First-principles data

At the r2SCAN level, the (10-10) surface of Co2GaGe2 in P-3m1 (ending in half a plane of Ga over CoGe) shows a specific surface energy of 1.32 J m-2.
At the r2SCAN level, SnPtSr2O6 in P2_1/c, monoclinic shows a ν of the strongest IR band of 593 cm^-1, an intensity of the strongest IR band of 1531 km/mol, a sum of IR intensities of 7860 km/mol and a highest infrared-active longitudinal optical mode frequency of 705 cm^-1.
At the r2SCAN level, MnHgCu2Se4 in I-42m, tetragonal shows a shortest Cu–Se bond length of 2.39 angstrom, a shortest Mn–Se bond length of 2.44 angstrom and a shortest Hg–Se bond length of 2.67 angstrom.
According to MACE-MPA-0 (machine-learned potential), PtLaAsO in P4/nmm, tetragonal has a min. optical phonon freq. at Γ (imag. as negative) of 57.72 cm^-1.
At the r2SCAN level, Ni4Mg3As4 in Immm, orthorhombic shows an ε_2^inter(0.5 eV) of 27, an ε_2^inter(0.75 eV) of 24, an ε_2^inter(1 eV) of 18, an ε_2^inter(1.25 eV) of 17, an ε_2^inter(1.5 eV) of 19 and an ε_2^inter(2 eV) of 14.
According to r2SCAN, La2MgSnO6 in P21/c has a formation energy per atom of -3.08 eV per atom.
According to HSE06, CrAlNaF6 in Imma, orthorhombic has a calculated energy gap of 3.92 eV.
According to r2SCAN and r2SCAN+rVV10, Ge4TeSe3 in Pmn2_1, orthorhombic has a maximum clamped-ion Pockels coefficient of 8.11 pm/V.
At the r2SCAN level, Zr4Nb2In3C3 in C2/c shows a PDOS(E_F) of zirconium 4d orbitals per eV per atom of Zr of 0.61, a PDOS(E_F) of niobium 4d orbitals per eV per atom of Nb of 0.84, a PDOS(E_F) of indium 5s orbitals per eV per atom of In of 0.017, a PDOS(E_F) of indium 5p orbitals per eV per atom of In of 0.12 and a PDOS(E_F) of carbon 2p orbitals per eV per atom of C of 0.040.
According to r2SCAN+rVV10, a film of AlB2-type yttrium disilicide (10-11) on aluminum nitride (11-20) has a closest atomic contact across the interface of 1.82 angstrom and an interface dipole (ID) of 0.516 eV.
According to r2SCAN+rVV10, a film of Bi2Te2S(0001) on KSmS2(0001) has a work of separation (WoS) of 0.230 J m-2, a closest atomic contact across the interface of 3.64 angstrom and an interface dipole (ID) of 1.47 eV.
At the r2SCAN level, TaSiC2 in Pmm2 shows a mass per unit volume of 8.354 g cm⁻³, a ⟨d_NN⟩ of 1.822 angstrom, an a-axis length of 2.586 angstrom, a b of 2.895 angstrom, a lattice parameter c of 6.187 angstrom and a mean bond length between the Ta site and its 2 nearest neighbours of 2.317 angstrom.